Calculated properties

Q: What does PBE+rVV10L give for hcp aluminium?
A: The conventional cell volume (2 atoms) is 33.12 Å³.

Q: What does DFT-PBE give for Zn5S2SeTe2 (Imm2)?
A: The conventional cell volume is 486.2 Å³ and the number of atoms in the cell is 20.

Q: What does DFT-r2SCAN give for Sr2PtAuP2 (P-6m2)?
A: The conventional cell volume is 135.4 Å³ and the number of formula units Z is 1.

Q: What does LAK give for AuMgCu2 (P4/mmm)?
A: The conventional cell volume is 60.65 Å³, the number of formula units Z is 1 and the volume per atom is 15.16 Å³.

Q: What does DFT-PBEsol give for V2MoSi2 (P4/mbm)?
A: The conventional cell volume (Z = 2) is 132.5 Å³.

Q: What does PET-MAD-S 1.6 (machine-learned potential) give for silver tantalate (AgTaO3) (R-3c)?
A: The conventional cell volume (hexagonal axes, Z = 6) is 361.0 Å³.

Q: What does DFT-PBE give for CsSnI2Br (P4/mmm)?
A: The conventional cell volume (Z = 1) is 234.6 Å³.

Task: estimate the PET-OMat-S+D3(BJ) (machine-learned potential) result for Cd5HgSe4Te2 (P3m1).
Answer: conventional cell volume (Z = 1) 369.4 Å³

Task: estimate the DFT-r2SCAN result for Sc2Ir3Al9 (Cmcm).
Answer: conventional cell volume (Z = 4) 888.7 Å³

Q: What does DFT-PBEsol give for AuIn2 (Fm-3m)?
A: The conventional cell volume (Z = 4) is 283.4 Å³ and the volume per atom is 23.62 Å³.

Q: What does PET-MAD-S 1.6 (machine-learned potential) give for Hg2Zn3S4Se (Imm2)?
A: The conventional cell volume (20 atoms) is 452.7 Å³ and the volume per atom is 22.64 Å³.

Task: estimate the DFT-r2SCAN result for KOs2B2 (I4/mmm).
Answer: conventional cell volume 185.4 Å³, number of atoms in the cell 10 and volume per atom 18.54 Å³

Task: estimate the DFT-r2SCAN result for KCl3 (P4/nmm).
Answer: conventional cell volume 273.1 Å³ and number of formula units Z 2

Task: estimate the r²SCAN+U+rVV10 result for CuCoBrCl3 (P1).
Answer: conventional cell volume (Z = 1) 150.4 Å³

Task: estimate the PBE+SOC result for RbLiH2 (P4/mmm).
Answer: conventional cell volume (4 atoms) 81.06 Å³ and volume per atom 20.27 Å³

Task: estimate the DFT-r2SCAN result for Cs5K4Au (I4/mmm).
Answer: conventional cell volume (20 atoms) 1744 Å³